Calculated properties

Holes in the valence band of Ca₂ZnO₃ [Immm] was studied in r2SCAN+SOC, where its S (300 K, doping 1e+18 cm⁻³) equals 777 uV/K, its S (300 K, doping 1e+19 cm⁻³) equals 579 uV/K, its S (300 K, doping 1e+20 cm⁻³) equals 382 uV/K and its S (300 K, doping 1e+21 cm⁻³) equals 193 uV/K. Within HSE06+SOC, holes in the valence band of CaAl₂Ge₂ [P3̄m1] is found to have a S (300 K, doping 1e+18 cm⁻³) of -64 uV/K, a S (300 K, doping 1e+19 cm⁻³) of -57 uV/K, a S (300 K, doping 1e+20 cm⁻³) of 41 uV/K and a S (300 K, doping 1e+21 cm⁻³) of 25 uV/K. Within HSE06+SOC, mobile electrons in Cd₂Sn₂As₃P [C2] is found to have a S (300 K, doping 1e+18 cm⁻³) of -122 uV/K and a S (300 K, doping 1e+19 cm⁻³) of -39 uV/K. Within r2SCAN+SOC, mobile electrons in LiCaSb [Pnma] (remark: The undoped crystal's own electrons and holes change the coefficient by 10 μV/K or more up to 10¹⁸ per cm³ at 900 K, and the second set's often at heavier doping and lower temperature too. Those values hang on the gap, and on giving electrons and holes the same relaxation time. r2SCAN usually makes a gap too narrow. HSE06 gives these bands a gap of 1.06 eV) is found to have a S (300 K, doping 1e+18 cm⁻³) of -531 uV/K, a S (300 K, doping 1e+19 cm⁻³) of -336 uV/K, a S (300 K, doping 1e+20 cm⁻³) of -160 uV/K and a S (300 K, doping 1e+21 cm⁻³) of -47 uV/K. Within HSE06+SOC, holes in the valence band of InSb₂Se [C2/m] is found to have a S (300 K, doping 1e+18 cm⁻³) of 321 uV/K, a S (300 K, doping 1e+19 cm⁻³) of 247 uV/K, a S (300 K, doping 1e+20 cm⁻³) of 82 uV/K and a S (300 K, doping 1e+21 cm⁻³) of 17 uV/K. Holes in PbS [Pnma] was studied in HSE06+SOC, where its S (300 K, doping 1e+18 cm⁻³) equals 453 uV/K, its S (300 K, doping 1e+19 cm⁻³) equals 263 uV/K, its S (300 K, doping 1e+20 cm⁻³) equals 119 uV/K and its S (300 K, doping 1e+21 cm⁻³) equals 52 uV/K. Holes in MgAl2SiN4 [I-42m] was studied in r2SCAN+SOC, where its S (300 K, doping 1e+18 cm⁻³) equals 768 uV/K, its S (300 K, doping 1e+19 cm⁻³) equals 570 uV/K, its S (300 K, doping 1e+20 cm⁻³) equals 373 uV/K and its S (300 K, doping 1e+21 cm⁻³) equals 182 uV/K. Within HSE06+SOC, mobile electrons in MgZnSeS [P3m1] is found to have a S (300 K, doping 1e+18 cm⁻³) of -277 uV/K, a S (300 K, doping 1e+19 cm⁻³) of -109 uV/K and a S (300 K, doping 1e+20 cm⁻³) of -28 uV/K. Within HSE06+SOC, mobile electrons in Ag₂InGaTe₄ [I4̄2m] is found to have a S (300 K, doping 1e+18 cm⁻³) of -173 uV/K, a S (300 K, doping 1e+19 cm⁻³) of -73 uV/K and a S (300 K, doping 1e+20 cm⁻³) of -52 uV/K. Mobile electrons in AuSbF₆ [Fm3̄m] was studied in r2SCAN+SOC (remark: The undoped crystal's own electrons and holes change the coefficient by 10 μV/K or more up to 10¹⁹ per cm³ at 600 K and up to 10¹⁹ at 900 K, and the second set's often at heavier doping and lower temperature too. Those values hang on the gap, and on giving electrons and holes the same relaxation time. r2SCAN usually makes a gap too narrow. HSE06 gives these bands a gap of 1.70 eV), where its S (300 K, doping 1e+18 cm⁻³) equals -406 uV/K, its S (300 K, doping 1e+19 cm⁻³) equals -214 uV/K and its S (300 K, doping 1e+20 cm⁻³) equals -68 uV/K. Holes in the valence band of BiAsTe₃ [P2₁/m] was studied in r2SCAN+SOC (remark: The undoped crystal's own electrons and holes change the coefficient by 10 μV/K or more up to 10¹⁸ per cm³ at 300 K, up to 10²⁰ at 600 K and up to 10²⁰ at 900 K, and the second set's often at heavier doping and lower temperature too. Those values, of which some even have their sign reversed, hang on the gap, and on giving electrons and holes the same relaxation time. r2SCAN usually makes a gap too narrow. HSE06 gives these bands a gap of 0.40 eV), where its S (300 K, doping 1e+18 cm⁻³) equals 506 uV/K, its S (300 K, doping 1e+19 cm⁻³) equals 369 uV/K, its S (300 K, doping 1e+20 cm⁻³) equals 188 uV/K and its S (300 K, doping 1e+21 cm⁻³) equals 60 uV/K. Within r2SCAN+SOC, holes in the valence band of Cd₂SnSiAs₄ [I4̄2m] (remark: The undoped crystal's own electrons and holes change the coefficient by 10 μV/K or more up to 10¹⁹ per cm³ at 300 K, up to 10²⁰ at 600 K and up to 10²⁰ at 900 K, and the second set's often at heavier doping and lower temperature too. Those values, of which some even have their sign reversed, hang on the gap, and on giving electrons and holes the same relaxation time. r2SCAN usually makes a gap too narrow) is found to have a S (300 K, doping 1e+18 cm⁻³) of -40 uV/K, a S (300 K, doping 1e+19 cm⁻³) of 97 uV/K, a S (300 K, doping 1e+20 cm⁻³) of 136 uV/K and a S (300 K, doping 1e+21 cm⁻³) of 55 uV/K. Within r2SCAN+SOC, holes in the valence band of BaSrHf₂O₆ [I4̄2m] is found to have a S (300 K, doping 1e+18 cm⁻³) of 752 uV/K, a S (300 K, doping 1e+19 cm⁻³) of 554 uV/K, a S (300 K, doping 1e+20 cm⁻³) of 357 uV/K and a S (300 K, doping 1e+21 cm⁻³) of 166 uV/K. Holes in the valence band of LaInTeO₆ [P312] was studied in r2SCAN+SOC, where its S (300 K, doping 1e+18 cm⁻³) equals 775 uV/K, its S (300 K, doping 1e+19 cm⁻³) equals 577 uV/K, its S (300 K, doping 1e+20 cm⁻³) equals 380 uV/K and its S (300 K, doping 1e+21 cm⁻³) equals 190 uV/K. Mobile electrons in orthorhombic MgSiN₂ was studied in HSE06+SOC, where its S (300 K, doping 1e+18 cm⁻³) equals -364 uV/K, its S (300 K, doping 1e+19 cm⁻³) equals -178 uV/K and its S (300 K, doping 1e+20 cm⁻³) equals -51 uV/K. Within HSE06+SOC, mobile electrons in AgMg₂F₅ [Cmcm] is found to have a S (300 K, doping 1e+18 cm⁻³) of -422 uV/K, a S (300 K, doping 1e+19 cm⁻³) of -230 uV/K and a S (300 K, doping 1e+20 cm⁻³) of -78 uV/K.